First-principles data

Compound	Space group	expt.	Functional	Result
Sc2SeN	P4/mmm	-	GGA-PBEsol	density 4.887 g/cm³; mean distance to the nearest neighbour 2.492 Å; mean distance from Se to its 6 nearest neighbours 2.495 Å; mean distance from N to its 6 nearest neighbours 2.495 Å
Pd₂SeSCl₂	Cm	-	r2SCAN+rVV10	density 4.92 g/cm³; energy above competing phases 34 meV/atom; cohesive energy 3.40 eV/atom
Tl₂Pd₅Se₆	R3̄m	-	r²SCAN	density 8.07 g/cm³; cohesive energy 3.48 eV/atom; states at Fermi level 0.198 per eV per atom
CsYbBr₃	P4/mbm	-	GGA-PBE	density 4.72 g/cm³; energy above competing phases -11 meV/atom; cohesive energy 3.22 eV/atom
La₂InGe₂	P4/mbm	-	r²SCAN	density 6.73 g/cm³; energy above competing phases -42 meV/atom; cohesive energy 4.47 eV/atom; states at Fermi level 0.47 per eV per atom
Ga₂AlPSb₂	I4̄m2	-	GGA-PBEsol	density 4.730 g/cm³; mean distance to the nearest neighbour 2.531 Å; lattice constant a 4.176 Å; lattice constant c 17.75 Å; mean distance from the Sb site to its 4 nearest neighbours 2.623 Å
PbTeO₃	P4₁	PbTeO3 (tetragonal): density 7.59 g/cm³ (calculated from X-ray cell)	GGA-PBE	density 6.93 g/cm³; energy above competing phases -2 meV/atom; cohesive energy 4.04 eV/atom
FeN	F-43m	-	r²SCAN	density 5.30 g/cm³; cohesive energy 4.88 eV/atom
MgNiO₂	P4/mmm	-	GGA-PBE	density 5.10 g/cm³; energy above competing phases 74 meV/atom; cohesive energy 4.81 eV/atom
ilmenite MgSnO₃	-	a = 5.234 Å (rhombohedral)	r²SCAN	density 5.623 g/cm³; mean distance to the nearest neighbour 2.040 Å; lattice constant a 5.267 Å; lattice constant c 14.09 Å; mean distance from Mg to its 6 nearest neighbours 2.122 Å
orthorhombic EuHfO₃	-	-	r²SCAN	density 9.30 g/cm³; energy above competing phases -51 meV/atom; cohesive energy 7.03 eV/atom
Li₂Cu₃Al	R3̄m	-	r²SCAN	density 4.56 g/cm³; cohesive energy 3.21 eV/atom; states at Fermi level 0.31 per eV per atom